* NpPd₂Rb₂Te₄ in C2/m, #12: r²SCAN+rVV10 number of electrons in occupied 4p states per Rb atom 6.0, rubidium 4p band centre (filled states only, Fermi level at zero) -11.65 eV, number of electrons in occupied 4d states per Pd atom 9.3, palladium 4d band centre (filled states only, Fermi level at zero) -2.60 eV, number of electrons in occupied 6d states per Np atom 2.4, number of electrons in occupied 5f states per Np atom 4.1
* BiBa₆Sb₂As in P2₁/c, #14: r²SCAN+rVV10 calculated direct band gap with SOC 0.77 eV
* Hg2Zn3SeTe4 in R3m: DFT-PBEsol B_0 48 GPa
* MnLaSe₃ in P2₁/c, #14: r²SCAN+rVV10 shifted to the HSE06 gap index of refraction at 589 nm for light polarized 14° from the c-axis 2.52, index of refraction along b at a wavelength of 589 nm 2.62, real part of the refractive index at 589 nm with the electric field 14° off the a axis 3.21
* Bi₂Au₄Sr₃ in C2/m, #12: r²SCAN+rVV10 elastic stiffness constant C46 0.6 GPa
* Cr₄InS₈ in F4̄3m, #216: DFT-r2SCAN interband ε_2 at 0.5 eV 10, interband ε_2 at 0.75 eV 5.3, interband ε_2 at 1 eV 2.2, interband ε_2 at 1.25 eV 3.1, interband ε_2 at 1.5 eV 3.0, interband ε_2 at 2 eV 4.1
* BiIn2RuO8 in Cmmm: r²SCAN shifted to the HSE06 gap long-wavelength index of refraction 2.62, high-frequency dielectric constant ε_∞ 6.84, real part of the complex refractive index at 589 nm 2.97, zero-frequency electronic birefringence Δn(0) 0.614, birefringence at 589 nm 1.032, energy at which direct absorption first reaches 1 per micrometre 1.82 eV
* Bi₈La₁₀O₂₇ in P1, #1: DFT-r2SCAN upper bound on the polarization switching barrier 31.3 meV per atom, upper limit on the depth of the polar energy well 27.3 meV per atom, ideal polarisation reversal field (upper limit) 64.0 MV/cm, excess energy of the non-polar reference phase over the polar crystal 27.3 meV per atom
* ZnGdAsO in P4/nmm, #129: DFT-r2SCAN number of electrons in occupied 5d states per Gd atom 1.4, occupied Gd 5d band center relative to the valence band maximum -4.44 eV, number of electrons in occupied 4f states per Gd atom 7.1, occupied Gd 4f band center relative to the valence band maximum -4.90 eV, number of electrons in occupied 3d states per Zn atom 10, occupied Zn 3d band center relative to the valence band maximum -7.51 eV
* Fe₃Ba₂HP₆O₂₂ in P1̄, #2: r²SCAN+U effective hole mass along a direction 18° from the a axis 6.7 m0, effective hole mass at 18 degrees from the direction perpendicular to the a–c plane 21 m0
* Ti2VSi6 in C222: DFT-r2SCAN wavelength at the reflectance minimum 460 nm, dip reflectance 44 %
* InCe₂Br₈ in C2/m, #12: r²SCAN+U E(VB) − E(VB−1) in the spin channel of the valence-band maximum 0.92 eV
* TlCsSiTe₂S in C2/m, #12: r²SCAN+rVV10 zz component of the Cs electric-field-gradient tensor in its principal axis system 4.74 ×10²¹ V/m², quadrupole asymmetry parameter for cesium 0.27, magnitude of the Cs quadrupole coupling constant 0.393 MHz, Cs NQR frequency ν_NQR (highest line) 0.084 MHz, zz component of the Tl electric-field-gradient tensor in its principal axis system -10.7 ×10²¹ V/m², quadrupole asymmetry parameter for thallium 0.80
* C₃Se₂Cl₄ in P2₁/m, #11: r²SCAN+rVV10 ΔE_f 0.0 eV/atom
* β-Mo₃Gd₂O₁₂(001) slab in P4̄2₁m, #113, O-terminated, with Mo beneath: DFT-r2SCAN vertical relaxation of surface oxygen (negative towards the centre of the slab) 0.01 Å
* RhSrGe in P2₁3, #198: DFT-r2SCAN ΔE_f -0.7 eV/atom
* Mn₂TeS in Pmn2₁, #31: r²SCAN+rVV10 shear modulus G 13 GPa, E-modulus 36 GPa
* Ir₃Zr₅(101̄1) slab in P6₁22, #178: DFT-r2SCAN surface formation energy 2.0 J m-2
* Lu₄Ba₃O₉ in R32, #155, holes: r²SCAN with spin–orbit coupling (remark: The holes are so heavy that they may hop rather than move in bands, which the calculation assumes) (S²σ/τ)_max at T = 300 K 6.2 ×10¹⁰ W/(m K² s), (S²σ/τ)_max at T = 600 K 9.2 ×10¹⁰ W/(m K² s), (S²σ/τ)_max at T = 900 K 10 ×10¹⁰ W/(m K² s)
* HgY in Pm3̄m, #221: DFT-r2SCAN density of states at the Fermi level 0.67 per eV per atom
* amorphous 89TiO₂–4.7Nb₂O₅–6.3PbO (mol%): r²SCAN+rVV10 (remark: a learned potential made the glass; this method failed its lab check; its conductivities tend to be low) κ_AF(100 K) 0.479 W/m-K, κ_AF(150 K) 0.707 W/m-K, κ_AF(200 K) 0.873 W/m-K, κ_AF(250 K) 0.993 W/m-K, κ_AF(400 K) 1.19 W/m-K, κ_AF(500 K) 1.25 W/m-K
* CuAlS₂(101) covered by BaPd(010): r²SCAN+rVV10 with HSE06 band edges (remark: this method failed a lab check: a barrier's change between two metals on one substrate) n-type Schottky barrier 0.66 eV, p-type Schottky barrier 2.48 eV
* Ba₂CdB₂O₆(201̄) slab in C2/m, #12, O-terminated, with B beneath, from the bulk band edges: DFT-HSE06 VBM depth below vacuum 7.0 eV
* TaLi₇O₆ in R3, #146, -2.4% (0001) biaxial strain: DFT-r2SCAN (remark: without LO-TO splitting) highest-frequency Γ mode without LO–TO splitting 780 cm-1
* Ga₁₄AgMg in P4/mmm, #123: DFT-r2SCAN V/N 18 Å3/atom
* Ga₂Pt₉W in P4/mmm, #123: DFT-r2SCAN number of electrons in occupied 5d states per W atom 4.7, tungsten 5d band centre (filled states only, Fermi level at zero) -4.27 eV, number of electrons in occupied 5d states per Pt atom 8.9, platinum 5d band centre (filled states only, Fermi level at zero) -3.86 eV, number of electrons in occupied 4s states per Ga atom 1.3, gallium 4s band centre (filled states only, Fermi level at zero) -7.24 eV
* BiGa₄Mg₅ in P4/mmm, #123: DFT-r2SCAN interband ε_2 at 0.5 eV 170, interband ε_2 at 0.75 eV 71, interband ε_2 at 1 eV 29, interband ε_2 at 1.25 eV 14, interband ε_2 at 1.5 eV 7.6, interband ε_2 at 2 eV 3.3
* BaCu2SnGe in P4/nmm: DFT-r2SCAN shear modulus G 37.9 GPa, E-modulus 95.7 GPa, negative ratio of transverse to axial strain 0.26, volumetric mass density 7.02 g/cm3, modulus of hydrostatic compression 67.2 GPa, universal anisotropy factor A_U 0.20
* Zn₄PdMg in F4̄3m, #216: DFT-r2SCAN number of electrons in occupied 4d states per Pd atom 9.6, palladium 4d band centre (filled states only, Fermi level at zero) -3.04 eV, number of electrons in occupied 3d states per Zn atom 10, zinc 3d band centre (filled states only, Fermi level at zero) -7.89 eV
* SnMn₂NiO₆ in P1, #1: r²SCAN+U B_0 181 GPa
* Al₄AgNaK₂S₈ in P2₁/c, #14: r²SCAN+rVV10 largest principal value of the r2SCAN BTE lattice thermal conductivity tensor at 300 K 0.87 W/m-K
* Zn₂FeMn in Cmmm, #65: DFT-r2SCAN density of states at the Fermi level 0.54 per eV per atom